First-principles data

| compound | space group | method | remark | result |
|---|---|---|---|---|
| orthorhombic bismuth dioxide (BiO2) | Pnna, No. 52 | DFT-r2SCAN | - | shear modulus 34.0 GPa; Young's modulus E 90.4 GPa; transverse contraction ratio 0.33; density 8.96 g cm⁻³; bulk modulus (K) 87.5 GPa; A^U 2.5 |
| Na2FeCl2F4 | C2/m | r²SCAN+U | - | convex hull distance ΔE_hull 123 meV/atom; density 2.84 g cm⁻³ |
| tetragonal Sr2La2CuMnO8 | P4/mmm, No. 123 | r²SCAN+U | - | total magnetic moment per atom 0.00 μB/atom |
| orthorhombic Y4Pd3Cu | Pmm2, No. 25 | DFT-r2SCAN | metallic, and in good metals electrons carry most of the heat | electronic thermal conductivity κ_e at room temperature estimated using the Wiedemann-Franz law 34 W/m-K; bulk modulus divided by modulus of rigidity 3.17; speed of sound (longitudinal) 4.15 km/s; shear wave velocity 1.96 km/s; average speed of sound 2.20 km/s; T_Debye 233 K; κ_min 0.57 W/m-K |
| orthorhombic Co5Ir | Cmmm, No. 65 | DFT-r2SCAN | - | single-crystal elastic constant C11 280 GPa; single-crystal elastic constant C12 174 GPa; single-crystal elastic constant C13 166 GPa; single-crystal elastic constant C22 287 GPa; single-crystal elastic constant C23 182 GPa; single-crystal elastic constant C33 276 GPa |
| tetragonal K2PaNbO6 | P4mm, No. 99 | DFT-r2SCAN | - | n(K 3p) per atom summed over filled states 6.0; centroid of the occupied K 3p PDOS (E_VBM = 0) -11.69 eV; n(Pa 6d) per atom summed over filled states 1.7; centroid of the occupied Pa 6d PDOS (E_VBM = 0) -2.91 eV; n(Pa 5f) per atom summed over filled states 1.5; centroid of the occupied Pa 5f PDOS (E_VBM = 0) -1.76 eV |
| rhombohedral K3Sc3ZrSe8 | R-3m, No. 166 | DFT-r2SCAN | - | E_g (r2SCAN, no SOC) 1.37 eV |
| tetragonal Ca2Ag2Hg | P4/mbm, No. 127 | r²SCAN+rVV10 | - | weighted surface energy of the Wulff shape 0.795 J m⁻²; Wulff area fraction of the main facet family 29 %; equilibrium crystal shape (ECS) flatness 1; elongation of the equilibrium crystal shape 1.06; degree of sphericity of the equilibrium crystal habit 0.96; formation energy of a 5-nanometer particle -0.179 eV/atom |